According to r²SCAN+U, Rb2KVF6 (C2/m) has a convex hull distance ΔE_hull of 0.0 meV/atom and a mass density of 3.58 g/cc. Measurements on Rb2KVF6 (elpasolite, Fm-3m) find a density of 3.59 g/cm³ (powder).
At the r2SCAN level, Sr5Ca2Mg (Pbam) shows a convex hull distance ΔE_hull of 68 meV/atom, a cohesive energy Ec of 1.82 eV per atom and a mass density of 2.33 g/cc.
At the r2SCAN level, K4ZrO4 (P-1) shows a convex hull distance ΔE_hull of 0.0 meV/atom, a cohesive energy Ec of 4.52 eV per atom and a mass density of 2.81 g/cc.
At the r2SCAN level, Sr2Ge2S5 (P2_1/c) shows a convex hull distance ΔE_hull of 0.0 meV/atom, a cohesive energy Ec of 4.26 eV per atom and a mass density of 3.68 g/cc.
According to r2SCAN, Ba3LaRu2O9 (P6_3/mmc) has a convex hull distance ΔE_hull of 0.0 meV/atom, a cohesive energy Ec of 5.67 eV per atom and a mass density of 6.40 g/cc.
According to r2SCAN, NaAuSe2 (P2_1/c) has a convex hull distance ΔE_hull of 0.0 meV/atom, a cohesive energy Ec of 3.00 eV per atom, a mass density of 6.46 g/cc and a formation energy E_f calculated with spin–orbit coupling (SOC) of -0.619 eV per atom.
According to r²SCAN+U, Mn6O11F (P1) has a convex hull distance ΔE_hull of 30 meV/atom and a mass density of 5.08 g/cc.
At the r²SCAN+U level, CoP2O7 (P-1) shows a convex hull distance ΔE_hull of 112 meV/atom and a mass density of 3.41 g/cc.
At the r²SCAN+U level, V5Sb(PO4)6 (P1) shows a convex hull distance ΔE_hull of 92 meV/atom, a mass density of 3.62 g/cc and a formation energy E_f calculated with spin–orbit coupling (SOC) of -2.405 eV per atom.
At the r²SCAN+rVV10 level, C6H4N2S4 (P2_1/c) shows a convex hull distance ΔE_hull of 351 meV/atom, a cohesive energy Ec of 4.64 eV per atom and a mass density of 1.80 g/cc.
According to r²SCAN+U, K3Co2F7 (C2) has a convex hull distance ΔE_hull of 0.0 meV/atom and a mass density of 3.50 g/cc.
At the r²SCAN+rVV10 level, C15H10N2S (P-1) shows a convex hull distance ΔE_hull of 227 meV/atom, a cohesive energy Ec of 5.36 eV per atom and a mass density of 1.44 g/cc.
According to r2SCAN, La3TaO7 (P-1) has a convex hull distance ΔE_hull of 9 meV/atom, a cohesive energy Ec of 7.24 eV per atom, a mass density of 7.02 g/cc and a formation energy E_f calculated with spin–orbit coupling (SOC) of -3.637 eV per atom.
According to r²SCAN+rVV10, Cs4Zr3Se14 (C2/c) has a convex hull distance ΔE_hull of 0.0 meV/atom, a cohesive energy Ec of 4.04 eV per atom and a mass density of 4.73 g/cc.
At the r²SCAN+U level, LiLa4CoO8 (Cmmm) shows a convex hull distance ΔE_hull of 0.0 meV/atom and a mass density of 6.82 g/cc.
According to r2SCAN, Sm2(CN2)3 (C2/m) (remark: 4f levels left out) has a convex hull distance ΔE_hull of 0.0 meV/atom and a mass density of 4.68 g/cc.